Task: estimate the PBEsol result for NbRuO₄ (Cmmm) (remark: doubtful).
Answer: largest atomic spin magnetic moment 0.086 μ_B